DFT results

formula & symmetry & functional & remark & result \\
\hline
Ca2 Mg1 S4 Y1 & P2/m & r2SCAN & - & cell volume 169.3 Å³; number of formula units Z 1 \\
Mo1 Nb2 Ta1 Ti1 & P2$_1$/m & r2SCAN & - & unit cell volume (10 atoms) 172.2 Å³ \\
GaVO4 & Cmcm & PET-OMAD-S (machine-learned potential) & - & cell volume V (24 atoms) 276.0 Å³ \\
KRbGeI4 & Cmcm & PBEsol & doubtful: it relaxed to a cell whose proportions differ from the given one's by over 8% & unit cell volume 1196 Å³; number of formula units Z 4 \\
As2 Ca2 Hg1 Pb2 Se2 Sn1 & R-3m & r²SCAN+rVV10 & - & unit-cell volume (hexagonal axes) 842.4 Å³; number of atoms in the cell 30; volume per atom 28.08 Å³ \\
Fe3NiN & Pm-3m & r2SCAN & - & conventional cell volume (Z = 1) 53.40 Å³; volume per atom 10.68 Å³ \\
yttrium oxyselenide & I4/mmm & MACE-MPA-0 (machine-learned potential) & - & conventional cell volume (Z = 2) 179.3 Å³ \\
barium hexafluorotitanate & R-3m & PBEsol & - & unit cell volume (hexagonal axes) 337.7 Å³; number of formula units Z 3; volume per atom 14.07 Å³ \\
Sr2Pb4O4BrCl3 & P1 & LDA & - & conventional cell volume 318.0 Å³; number of formula units Z 1 \\
calcium indium sulfide & Imma & r2SCAN & - & cell volume V (Z = 4) 677.9 Å³ \\
copper metasilicate & Pmma & r²SCAN+U+rVV10 & - & unit cell volume 111.5 Å³; number of atoms in the cell 10; volume per atom 11.15 Å³ \\
Os4 S3 Sb4 Te1 & P1 & PET-MAD-S 1.6 (machine-learned potential) & - & unit-cell volume (12 atoms) 237.6 Å³ \\